First-principles data

Compound & Space group & Theory & Shear modulus [GPa] & Young's modulus [GPa] & Poisson ratio & Density [g/cm³] & Hydrostatic bulk modulus [GPa] & Universal anisotropy index \\
\hline
tetragonal Mg$_{2}$ZrSn & P4/mmm & r²SCAN & 52.9 & 128 & 0.21 & 5.06 & 73.2 & 0.17 \\